Calculated properties

K2YO6Br [Fm-3m], on the lattice of K2YO6I
functional: r²SCAN
⟨dNN⟩: 2.086 angstrom
⟨dNN⟩ (Br site, 6-fold coordination): 1.819 angstrom

orthorhombic ordered NaVBr2.5Cl0.5 [Amm2]
functional: HSE06
remark: not the ground state
⟨dNN⟩: 2.652 angstrom

rhombohedral MgHfN2 [R-3m], uniaxial ε_[0001] = -1.5%, ε⊥ = 0
functional: r²SCAN
⟨dNN⟩: 2.205 angstrom
minimum first-shell distance around Hf: 2.188 angstrom
largest Hf–ligand distance in the first coordination shell: 2.188 angstrom

tetragonal Li2GaBS4 [I-4], in the unit cell of Li2ScBS4
functional: r²SCAN
⟨dNN⟩: 2.156 angstrom
⟨dNN⟩ (Ga site, 4-fold coordination): 2.337 angstrom

La2ScInN4 [P4/mmm], on the lattice of Y2ScInN4
functional: r²SCAN
⟨dNN⟩: 2.373 angstrom
⟨dNN⟩ (La site, 6-fold coordination): 2.380 angstrom

hexagonal Sc2PBi [P63/mmc], (11-20) surface, 7.6 Å slab
functional: r²SCAN
⟨dNN⟩: 2.661 angstrom
film thickness (nucleus to nucleus): 6.524 angstrom
minimum interatomic distance: 2.578 angstrom

IrPd2AgO6 [R3], on the lattice of IrNi2AgO6
functional: r²SCAN
⟨dNN⟩: 1.977 angstrom
average distance from the Pd site to its first coordination shell: 1.999 angstrom

Heusler Co2MnGa [Fm-3m], +1.6% uniaxial strain along [110], other dimensions held
functional: r²SCAN
⟨dNN⟩: 2.458 angstrom
minimum first-shell distance around Ga: 2.458 angstrom
largest Ga–ligand distance in the first coordination shell: 2.484 angstrom